With r2SCAN+rVV10, we obtain for CuSbTe [C2/m] a net moment per formula unit of 0.00 μB. With DFT (PBE), we obtain for Pb2CoCdO4 [P4/mmm] (remark: another spin order may be lower) a net moment per formula unit of 1.87 μB. Calculations on rhombohedral chromium silver germanide Cr6AgGe4 [R-3m] with DFT (PBE) yield a net moment per formula unit of 0.00 μB. Calculations on tetragonal lutetium cobalt phosphide LuCo4P3 [P4/mmm] with DFT (r2SCAN) (remark: the magnetic order is undecided) yield a net moment per formula unit of 0.29 μB. With DFT (r2SCAN), we obtain for tetragonal intermetallic VNi6Sn [P4/mmm] a net moment per formula unit of 0.00 μB. With PBE+D2, we obtain for CaCl2-type VO2 [Pnnm] (remark: another spin order may be lower) a net moment per formula unit of 1.00 μB. Calculations on tetragonal barium zirconium molybdenum oxide Ba2ZrMoO6 [I4/mmm] with r2SCAN+U yield a net moment per formula unit of 0.00 μB. With DFT (r2SCAN), we obtain for trigonal Hf4Ti3In2PbB6N2 [P3m1] (remark: the magnetic order is undecided) a net moment per formula unit of 0.2 μB. With TPSS, we obtain for trigonal cobalt zinc oxide CoZnO2 [P3m1] (remark: not the ground state) a net moment per formula unit of 2.98 μB. Calculations on orthorhombic intermetallic FePtNi2 [Pmm2] with DFT (PBEsol) (remark: another spin order may be lower) yield a net moment per formula unit of 4.50 μB. With DFT (r2SCAN), we obtain for triclinic Pb16Zr12Ti3RuO48 [P1] (remark: the magnetic order is undecided) a net moment per formula unit of 2.00 μB. With DFT (r2SCAN), we obtain for cubic rubidium silver chromium fluoride Rb2AgCrF6 [Fm-3m] (remark: other calculations of this phase find no net moment) a net moment per formula unit of 2.99 μB. Calculations on orthorhombic ZnAl2Sb2Te [Imm2] with HSEsol yield a net moment per formula unit of 0.00 μB. Calculations on monoclinic barium gallium oxide Ba5Ga6O14 [P21/c] with DFT (r2SCAN) yield a net moment per formula unit of 0.00 μB. Calculations on orthorhombic GaTeCl [Pnma] with r2SCAN+rVV10 yield a net moment per formula unit of 0.00 μB. Calculations on monoclinic cesium gallium fluoride Cs3GaF6 [C2/m] with r2SCAN+rVV10 yield a net moment per formula unit of 0.00 μB. Calculations on rhombohedral LaBiRuAlO6 [R3] with r2SCAN+D3(BJ) (remark: another spin order may be lower) yield a net moment per formula unit of 1.0 μB. Calculations on monoclinic iron chromium fluoride FeCrF6 [P21/c] with r2SCAN+U yield a net moment per formula unit of 0.00 μB. Calculations on orthorhombic GeS2 (germanium disulfide) [Pna21] with DFT (r2SCAN) yield a net moment per formula unit of 0.00 μB. With DFT (r2SCAN), we obtain for triclinic V4Fe2O9F3 [P1] (remark: another spin order may be lower) a net moment per formula unit of 7.00 μB. With r2SCAN+rVV10, we obtain for trigonal intermetallic Ca2Ni5Ga [P-3m1] (remark: the magnetic order is undecided) a net moment per formula unit of 1.11 μB. With r2SCAN+rVV10, we obtain for half-Heusler TiPdSn a net moment per formula unit of 0.00 μB. Calculations on Lu2Ni4SiP3 [P4mm] with DFT (r2SCAN) yield a net moment per formula unit of 0.00 μB. Calculations on HfPt5Si [P4/mmm] with DFT (PBEsol) yield a net moment per formula unit of 0.00 μB. Calculations on triclinic AlVO4 (aluminum vanadate) [P-1] with r2SCAN+U yield a net moment per formula unit of 0.00 μB. Calculations on monoclinic Li2Hg2GeTe5 [C2] with hybrid DFT (HSE06) yield a net moment per formula unit of 0.00 μB. With PBEsol+SOC, we obtain for tetragonal GdTeSe2O [P4/nmm] (remark: another spin order may be lower) a net moment per formula unit of 6.95 μB. With DFT (r2SCAN), we obtain for RbHf2Zr2TiN6 [P-3m1] a net moment per formula unit of 0.00 μB. With HSE06+D3, we obtain for CdSc2Se4 [Fd-3m] a net moment per formula unit of 0.00 μB. Calculations on Ba11Ga9C60 [Cm] with r2SCAN+rVV10 yield a net moment per formula unit of 0.00 μB. Calculations on CePd2Al2In6 [C2/m] with DFT (r2SCAN) (remark: another spin order may be lower) yield a net moment per formula unit of 1.12 μB. Calculations on triclinic C10H6Cl2CuI4N2 [P-1] with r2SCAN+D3(BJ) yield a net moment per formula unit of 1.0 μB.